First-principles data

PBE predicts that intermetallic ScCu2 (No. 139) has a cell volume V of 90.78 Å³, a number of formula units Z of 2 and a volume per atom of 15.13 Å³. r2SCAN gives the europium bismuth vanadium oxide Eu2BiVO6 (No. 36) a cell volume V (40 atoms) of 626.4 Å³ and a volume per atom of 15.66 Å³. r2SCAN+U predicts that SrV(AsO4)2 (C2/m) has a cell volume V of 325.0 Å³ and a number of formula units Z of 2. HSEsol gives the hafnium tantalum nitride HfTaN (No. 129) a cell volume V (6 atoms) of 82.90 Å³. r2SCAN+rVV10 gives C20H20F6O4PS12 (P-1) a cell volume V of 729.5 Å³ and a number of atoms in the cell of 63. PBEsol predicts that SnZrTi2O8 (Pmm2) has a cell volume V of 125.9 Å³ and a number of formula units Z of 1. r2SCAN gives the indium aluminum oxide In2AlO4 (No. 166) a cell volume V (hexagonal axes, 42 atoms) of 509.0 Å³. MACE-MPA-0 (machine-learned potential) gives MnIr2Sn (Fm-3m) a cell volume V (Z = 4) of 251.6 Å³. TM gives intermetallic ScTa2Zn6 (No. 191) a cell volume V of 137.4 Å³, a number of atoms in the cell of 9 and a volume per atom of 15.27 Å³. PET-MAD-S 1.6+D3(BJ) (machine-learned potential) predicts that BiSbTe3 (No. 160) has a cell volume V (hexagonal axes, 15 atoms) of 508.9 Å³. r2SCAN predicts that the scandium silicide Sc3Si2 (No. 127) has a cell volume V (10 atoms) of 193.9 Å³. PBEsol predicts that the cadmium bismuth oxide CdBi2O4 (No. 12) has a cell volume V of 219.4 Å³ and a number of atoms in the cell of 14.